rhombohedral InPd2RuSc4 (space group R-3m) by DFT-r2SCAN => Re(ε) at 633 nm 1.8, imaginary permittivity ε″ at 633 nm 10
beta-Ta (space group P-421m) by DFT-r2SCAN => Re(ε) at 633 nm -1.5, imaginary permittivity ε″ at 633 nm 30
hexagonal Ti4C3As (space group P63/mmc) by DFT-r2SCAN => Re(ε) at 633 nm 2.8, imaginary permittivity ε″ at 633 nm 18
orthorhombic In2Sr5 (space group Ibam) by DFT-r2SCAN => Re(ε) at 633 nm -5.2, imaginary permittivity ε″ at 633 nm 14